DFT results

Crystal & Symmetry & Case & Functional & Remark & Result \\
\hline
SnRh₂Y₅ & I4/mcm & - & r2SCAN & - & plasma frequency 2.29 eV; rms Fermi velocity 2.35 ×10⁵ m/s; resistivity times mean free path 24.0 ×10⁻¹⁶ Ω m²; lowest plasma frequency 2.22 eV; highest plasma frequency 2.43 eV; resistivity times mean free path along best axis 21.2 ×10⁻¹⁶ Ω m² \\
(0001) In₂Rh₃S₂ surface & R3̄m & terminated by In over S & r2SCAN & - & work function 4.37 eV \\
In₅MgSc₂ & Pbam & - & r2SCAN & - & states at the Fermi level 0.37 per eV per atom \\
C₈H₁₀ClN₃O & P1̄ & at 0.5 GPa & PET-OMAD-S+D3(BJ) (machine-learned potential) & doubtful: it relaxed to a cell whose proportions differ from the given one's by over 8%; without LO-TO splitting & highest zone-center phonon 3374 cm⁻¹ \\
UTm₂Ca₃N₆ & C2/m & - & r2SCAN & - & volume 14.4 Å³ per atom \\
SnSi6C2Ge5 & R3m & Pb substituting for Si (site 5 of 6), 1 in 18 & r2SCAN & - & substitution energy 1.47 eV \\
Ba2Cu2P2Te2O13 & C2/c & - & r2SCAN & without LO-TO splitting & highest zone-center phonon 1112 cm⁻¹ \\
PbCdEu & P6₃mc & - & r2SCAN & - & mean Bader basin volume (Eu) 22.9 Å³; mean Bader basin volume (Cd) 27.1 Å³; mean Bader basin volume (Pb) 37.1 Å³ \\
a-Sn₀.₅₉Hf₀.₂₉In₀.₁₂O₁.₉₄ & - & - & r2SCAN with HSE06's shift & a learned potential made the glass & theoretical Tauc gap 2.924 eV; refractive index at 633 nm 2.074 \\
Bi₂HgK₄ & R3̄m & - & r2SCAN+rVV10 shifted to the HSE06 gap & - & theoretical onset above band gap 0.53 eV; onset of direct absorption at 10 per μm 2.08 eV; direct absorption at 589 nm 12 per μm; efficiency of an ideal solar cell 0.5 μm thick by direct absorption 20.3 % \\
Hf2NiPdCu2In2 & P-4m2 & - & r2SCAN & - & permittivity at 633 nm (ε1) -1.6; permittivity at 633 nm (ε2) 14 \\
KLiNb2O6 & R3 & - & r2SCAN & - & formation energy -2.73 eV per atom \\
Tc₂NiO₈ & C2/m & - & HSE06 & - & sizes of the largest moments within atomic spheres (Ni) 1.68 μB \\
Ni₂Sr₂As₂N & C2/m & - & r2SCAN & - & field gradient Vzz (Sr) -2.90 ×10²¹ V/m²; field gradient's asymmetry (Sr) 0.93; quadrupole coupling size (Sr) 21.4 MHz; highest NQR line (Sr) 3.30 MHz; field gradient Vzz (Ni) -2.14 ×10²¹ V/m²; field gradient's asymmetry (Ni) 0.71 \\
K3Mn2Cl7 & I4/mmm & - & HSE06 & - & theoretical band gap 5.46 eV \\
Mn2GeC & P63/mmc & - & r2SCAN+SOC & - & magnetic anisotropy constant -0.56 MJ/m³; magnetic anisotropy energy -0.079 meV per magnetic atom \\